First-principles data

cobalt manganite (I4$_{1}$/amd)
functional: r2SCAN+U
free energy of adsorption ΔG$_{ads}$ of OH: 1.11 eV
O₂ evolution overvoltage: 0.93 V
free energy change from *OH to *O: 2.16 eV
abs(ΔG_O* − ΔG_OH* − 1.6 eV): 0.56 eV